monoclinic Cd$_2$Zn$_2$SeTe$_3$ in Cm, #8
functional: PBEsol
K$_0$: 48 GPa

YMgAgAu in F-43m
functional: r2SCAN
K$_0$: 83 GPa

tetragonal SrNiOS in P4/nmm, #129
functional: r2SCAN
K$_0$: 78 GPa

triclinic La$_8$Bi$_7$IO$_{32}$ in P1, #1
functional: r2SCAN
K$_0$: 115 GPa

trigonal ZrTiSe$_2$Te$_2$ in P3m1, #156
functional: rVV10
K$_0$: 32 GPa

orthorhombic magnesium iron titanium oxide (MgFeTi$_4$O$_{10}$) in Amm2, #38
functional: r²SCAN+U
K$_0$: 181 GPa

monoclinic Y$_2$Os$_2$CGe$_2$ in C2/m, #12
functional: MACE-MPA-0 (machine-learned potential)
K$_0$: 114 GPa

rhombohedral cadmium mercury zinc sulfide (CdHg$_3$ZnS$_5$) in R3m, #160
functional: PET-OMat-S (machine-learned potential)
K$_0$: 53 GPa

Mg3Lu4Al in P4/mmm
functional: PBEsol
K$_0$: 52 GPa

orthorhombic calcium nickel germanide (CaNiGe$_2$) in Cmcm, #63
functional: r2SCAN
K$_0$: 85 GPa

B2 ErZn in Pm-3m
functional: r2SCAN
K$_0$: 71 GPa

Dy4VMn3B16 in Pm
functional: r2SCAN
K$_0$: 198 GPa

Ca4HgO5 in C2/m
functional: r2SCAN
K$_0$: 118 GPa

α-Fe$_2$O$_3$ in R$\bar{3}$c, #167
functional: r²SCAN+U, Reuss's bound at 300 K
K$_0$: 207 GPa
experiment: bulk modulus 206.6 GPa (hematite, 298 K, adiabatic)

cubic TiCuZnIn intermetallic in F$\bar{4}$3m, #216
functional: PBEsol
K$_0$: 118 GPa

chalcopyrite CuTlSe$_2$
functional: PBEsol
K$_0$: 56 GPa